DFT results

Formula & Symmetry & System & Method & Result & lab value \\
\hline
Sc-Mg-Zr-Cu compound ScMgZrCu & P4mm & - & DFT (r2SCAN) & field gradient Vzz (Sc) -0.89 ×10²¹ V/m²; field gradient's asymmetry (Sc) 0.00; quadrupole coupling size (Sc) 4.75 MHz; highest NQR line (Sc) 1.02 MHz; field gradient Vzz (Mg) -0.73 ×10²¹ V/m²; field gradient's asymmetry (Mg) 0.00 & - \\
PtRh$_2$Te$_6$ (platinum rhodium telluride) & P$\bar{3}$1m & - & r2SCAN+rVV10 & interband ε2 (0.5 eV) 20; interband ε2 (0.75 eV) 26; interband ε2 (1 eV) 26; interband ε2 (1.25 eV) 26; interband ε2 (1.5 eV) 25; interband ε2 (2 eV) 21 & - \\
Pd-Pt-Al compound PdPt$_9$Al$_2$ & P4/mmm & - & DFT (r2SCAN) & colour CIELAB (L*) 84; colour CIELAB (a*) -1; colour CIELAB (b*) 3; colour CIELAB (C*) 3 & - \\
CsIOF$_4$ & Pnma & - & DFT (r2SCAN) & hole mass (along b) 9.3 m_e; hole mass (along a) 20 m_e & - \\
WMnP (tungsten manganese phosphide) & P2$_1$/m & - & DFT (r2SCAN) & electrons per atom (filled shells, W 5d) 5.2; band centre from the Fermi level (filled shells, W 5d) -3.55 eV; electrons per atom (filled shells, Mn 3d) 5.9; band centre from the Fermi level (filled shells, Mn 3d) -2.63 eV; electrons per atom (filled shells, P 3p) 3.6; band centre from the Fermi level (filled shells, P 3p) -6.20 eV & - \\
Ba-Sc-Ni compound BaSc$_2$Ni$_9$ & R$\bar{3}$m & - & DFT (r2SCAN) & states at the Fermi level 0.85 per eV per atom & - \\
rhombohedral Ag$_3$AsS$_3$(11$\bar{2}$0) deposited on monoclinic GeS$_2$(001) & - & - & r2SCAN+rVV10 & work of separation 0.33 J/m²; shortest distance across 2.60 Å; interface dipole 0.70 eV & - \\
CoIrGe2 & Pmn21 & +1% uniaxial strain along [010] & DFT (r2SCAN) & longest distance from Ir to its first shell of neighbours 3.071 Å; mean transverse strain -0.515 % & - \\
CsNiI3 & P63/mmc & (10-11) surface, ending in half a plane of I over Ni, from the bulk band edges & r2SCAN+U+rVV10 & surface ionization energy 6.51 eV & - \\
titanium disulfide (TiS$_2$) & I$\bar{4}$2d & - & DFT (r2SCAN) & density 2.399 g/cm³; mean distance to the nearest neighbour 2.271 Å; lattice constant a 5.551 Å; lattice constant c 10.06 Å; mean distance from Ti to its 4 nearest neighbours 2.271 Å & TiS2 (hexagonal, P-3m1): density 3.22 g/cm³ \\
Hf$_6$CoTe$_2$ (hafnium cobalt telluride) & P$\bar{6}$2m & - & DFT (r2SCAN) & field gradient Vzz (Co) 4.36 ×10²¹ V/m²; field gradient's asymmetry (Co) 0.00; quadrupole coupling size (Co) 44.3 MHz; highest NQR line (Co) 9.49 MHz; field gradient Vzz (Te) -9.98 ×10²¹ V/m²; field gradient's asymmetry (Te) 0.00 & - \\
Mn-Ir compound MnIr$_8$ & I4/mmm & - & DFT (r2SCAN) & elastic constant (C11) 635 GPa; elastic constant (C12) 134 GPa; elastic constant (C13) 223 GPa; elastic constant (C33) 550 GPa; elastic constant (C44) 249 GPa; elastic constant (C66) 163 GPa & - \\